{"formula": "dimolybdenum trisulfide (Mo2S3)", "sg": "P2_1/m, no. 11", "xc": "r²SCAN", "total magnetic moment per atom [μB/atom]": 0.0}
{"formula": "sodium manganese plutonium selenide (Na3MnPu2Se6)", "sg": "C2/m, no. 12", "xc": "r2SCAN+rVV10", "total magnetic moment per atom [μB/atom]": 1.2}
{"formula": "Co-Ru-Al compound CoRuAl", "sg": "P3m1, no. 156", "xc": "PBEsol", "total magnetic moment per atom [μB/atom]": 0.5}
{"formula": "Fe4B6O13", "sg": "I-42m, no. 121", "xc": "r2SCAN+U", "total magnetic moment per atom [μB/atom]": 0.0}
{"formula": "strontium titanium molybdenum oxide (Sr4TiMo3O12)", "sg": "P2/m, no. 10", "xc": "r2SCAN+U", "total magnetic moment per atom [μB/atom]": 0.0}
{"formula": "calcium vanadium oxide (CaV4O9)", "sg": "P4/n, no. 85", "xc": "r2SCAN+U", "total magnetic moment per atom [μB/atom]": 0.0}
{"formula": "NbRhP", "sg": "Pnma", "xc": "r2SCAN+rVV10", "total magnetic moment per atom [μB/atom]": 0.0}
{"formula": "CrGeAl2", "sg": "I4/mmm, no. 139", "xc": "MS-B86bl", "total magnetic moment per atom [μB/atom]": 0.0}
{"formula": "SiB4O8", "sg": "P4_322, no. 95", "xc": "r²SCAN", "total magnetic moment per atom [μB/atom]": 0.0}
{"formula": "Cs2TeO3", "sg": "P-3", "xc": "r²SCAN", "total magnetic moment per atom [μB/atom]": 0.0}
{"formula": "manganese iron silicide (MnFeSi2)", "sg": "P2_1, no. 4", "xc": "r²SCAN", "total magnetic moment per atom [μB/atom]": 0.8}
{"formula": "gold molybdenum oxide (Au2MoO6)", "sg": "P4_2/mnm, no. 136", "xc": "r²SCAN", "total magnetic moment per atom [μB/atom]": 0.0}
{"formula": "Rb2YNp3O12", "sg": "C2/m", "xc": "r²SCAN", "total magnetic moment per atom [μB/atom]": 0.0}
{"formula": "Cs2GeSi", "sg": "Ibca", "xc": "r²SCAN", "total magnetic moment per atom [μB/atom]": 0.0}
{"formula": "zirconium manganese silicide (ZrMn2Si2)", "sg": "I4/mmm, no. 139", "xc": "r²SCAN", "total magnetic moment per atom [μB/atom]": 0.9}
{"formula": "FeIr2Cd3", "sg": "P4/mmm", "xc": "r²SCAN", "remark": "not the ground state", "total magnetic moment per atom [μB/atom]": 0.5}